compound, space group, method, remark, ΔEf [eV/atom], experiment
HfW2O8, P-3m1, DFT (PBE), -, -2.5, -
cubic MgPtIn2, Fm-3m, DFT (r2SCAN), -, -0.2, -
trigonal RuB8O6, P-3, DFT (r2SCAN), -, -1.2, -
orthorhombic KBa2BiO, Cmcm, DFT (r2SCAN), -, -1.7, -
LiY2AgO4, C2, DFT (r2SCAN), -, -2.7, -
hexagonal Ba2NiSi3, P-62m, DFT (r2SCAN), -, -0.6, -
rhombohedral K5AgBi2, R-3m, r²SCAN+rVV10, -, -0.5, -
cubic Sc2BeGa, Fm-3m, DFT (r2SCAN), -, -0.4, -
hexagonal LuCuSi, P6_3/mmc, DFT (PBEsol), -, -0.7, -
HfTiN2Cl2, P21/m, r²SCAN+rVV10, -, -2.0, -
KMg2Cd2As3, R-3m, DFT (PBEsol), -, -0.4, -
ZnSe, -, r²SCAN+rVV10, doubtful: it includes the strain energy of another functional's geometry, -0.8, "formation enthalpy = -163.2 kJ/mol (zincblende, 300 K)"
tetragonal ZrWTi2Si4, I-4m2, DFT (PBEsol), -, -0.3, -
cubic Nd4CN3, Pm-3m, r²SCAN+rVV10, -, -1.2, -
orthorhombic ordered InSe0.5S0.5, Pmn2_1, MACE-MPA-0+D3(BJ) (machine-learned potential), -, -0.6, -
tetragonal AgMo, P4/nmm, DFT (PBEsol), -, 0.4, -
cubic NbMo, Pm-3m, DFT (PBEsol), -, -0.1, -
rhombohedral Ti2Mo3, R-3m, BLYP, -, -0.2, -
monoclinic SrGe3Br6, Cc, r²SCAN+rVV10, -, -1.0, -
Zn14I2O21, P-3, DFT (r2SCAN), -, -1.2, -
tetragonal HgSe, P4/nmm, DFT (PBE), -, 0.0, "HgSe (sphalerite, F-43m): formation enthalpy = -59.413 kJ/mol (298 K)"
spinel CdIn2O4, Fd-3m, DFT (PBE), -, -1.4, -
orthorhombic BaNi5Ga3, Cmcm, DFT (r2SCAN), -, -0.3, -
Li2NiIrH6, Fm-3m, DFT (r2SCAN), -, -0.3, -
monoclinic LaLuSc2O6, P2_1/m, DFT (r2SCAN), -, -3.8, -
rhombohedral La3Ni2Ge2As, R-3m, DFT (r2SCAN), -, -1.0, -
tetragonal LaNi2Bi2, P4/nmm, DFT (r2SCAN), -, -0.4, -
hexagonal TaW2CN2, P-6m2, DFT (r2SCAN), -, -0.6, -
AuPd2Sn, P-6m2, r²SCAN+SOC, doubtful: it includes the strain energy of another functional's geometry, -0.2, -
trigonal LaNi2O6, P-31m, r²SCAN+U, -, -1.5, -
half-Heusler ZrNiBi, -, DFT (r2SCAN), -, -0.4, -
hexagonal CaZn5, P6/mmm, PBEsol+D3(BJ), -, -0.2, "formation enthalpy = -33 kcal/mol (hexagonal, 298 K)"